YPtP in P-6m2 by PET-OMat-S (machine-learned potential) => unit cell volume 57.52 Å³, number of atoms in the cell 3
Ta3NbVN5 in P3m1 by HISS => cell volume V (Z = 1) 101.5 Å³, volume per atom 10.15 Å³
Rb2Sr(O2)2 in Ibam by DFT (r2SCAN) => volume of the unit cell 599.5 Å³, number of formula units Z 4
Ba3Ti3O6(BO3)2 in P31m by DFT (r2SCAN) => volume of the conventional unit cell 258.0 Å³, number of atoms in the cell 20, volume per atom 12.90 Å³
KTlI2 in R-3m by DFT (r2SCAN) => unit-cell volume (hexagonal axes) 533.1 Å³, number of atoms in the cell 12, volume per atom 44.42 Å³
BaPd3Si in Imma by DFT (r2SCAN) => cell volume V (Z = 4) 419.0 Å³
Zn2BiSbN4 in I-4m2 by DFT (PBEsol) => unit cell volume 194.8 Å³, number of formula units Z 2, volume per atom 12.18 Å³
Au4Pd3 in Immm by hybrid DFT (HSE06) => unit cell volume (Z = 2) 229.3 Å³
WSi2O6 in C2/c by PET-OMat-S (machine-learned potential) => unit cell volume 456.8 Å³, number of formula units Z 4
V2Fe3Ge3 in P-31m by DFT (r2SCAN) => conventional cell volume 225.3 Å³, number of atoms in the cell 16
GaAsO4 in Cmmm by DFT (r2SCAN) => unit-cell volume (12 atoms) 114.4 Å³
InAl3BiAs3 in Pm by hybrid DFT (HSE06) => unit cell volume (8 atoms) 210.3 Å³
BiSCl in P3m1 by HSE06+D3(BJ) => volume of the unit cell 80.39 Å³, number of atoms in the cell 3
Ti3TaNb3Mo in R3m by r²SCAN+rVV10 => cell volume V (hexagonal axes, Z = 3) 409.7 Å³, volume per atom 17.07 Å³
Sc3Hf3Hg2PbB8N in P31m by DFT (r2SCAN) => volume of the conventional unit cell 722.5 Å³, number of formula units Z 3
anti-CdCl2-type Y2C by DFT (PBE) => cell volume (hexagonal axes) 206.2 Å³, number of atoms in the cell 9
CaNiSi3 in I4mm by DFT (PBEsol) => cell volume V (10 atoms) 157.3 Å³
PbSnS2 in R-3m by DFT (PBEsol) => cell volume (hexagonal axes, 12 atoms) 306.8 Å³
RbZn2BO3Br2 in R32 by SevenNet-0 (machine-learned potential) => conventional cell volume (hexagonal axes, 27 atoms) 664.6 Å³, volume per atom 24.62 Å³
Fe in Fm-3m by DFT (PBE) (remark: doubtful) => unit cell volume (4 atoms) 41.03 Å³, volume per atom 10.26 Å³
HgMgSeTe in Pmn21 by hybrid DFT (HSE06) => conventional cell volume 245.9 Å³, number of atoms in the cell 8
ordered GaP0.4As0.4Sb0.2 in R3m by DFT (PBEsol) => unit cell volume (hexagonal axes) 681.9 Å³, number of atoms in the cell 30, volume per atom 22.73 Å³
InGaO3 in R3c by PET-MAD-S 1.6 (machine-learned potential) => volume of the unit cell (hexagonal axes, 30 atoms) 329.6 Å³
Bi2O3 in Pccn by hybrid DFT (HSE06) => volume of the unit cell (Z = 4) 384.0 Å³, volume per atom 19.20 Å³
Zr4InC2Se in P-6m2 by SevenNet-0 (machine-learned potential) => conventional cell volume (Z = 1) 141.2 Å³, volume per atom 17.65 Å³
LaScRhSi2 in I-4m2 by DFT (r2SCAN) => conventional cell volume (10 atoms) 195.9 Å³
Rb2Na2ZrS3Se in P1 by DFT (r2SCAN) => cell volume V 321.3 Å³, number of atoms in the cell 9
La2TiFeO6 in P4/mmm by SevenNet-0 (machine-learned potential) => volume of the conventional unit cell (10 atoms) 126.2 Å³
Sc5RhZn4 in P4/mmm by DFT (r2SCAN) => cell volume V 181.1 Å³, number of formula units Z 1
Si2ON2 in Cmc21 by DFT (PBEsol) => unit-cell volume (20 atoms) 239.6 Å³
LiEu2Ir in Fm-3m by DFT (r2SCAN) => unit cell volume (16 atoms) 365.9 Å³
Co4AgSn5 in P4/mmm by DFT (r2SCAN) (remark: doubtful) => unit-cell volume (10 atoms) 168.5 Å³